DFT results

Within r²SCAN, Cr3Mg2ScSe8 in R-3m is found to have a pressure derivative of the band gap of 12.2 meV/GPa, a computed derivative of the band gap with respect to ln V of -0.83 eV, a computed direct-gap volume deformation potential a_V of -1.34 eV, a d ln M/d ln V of 0.44 and a B of 68.1 GPa.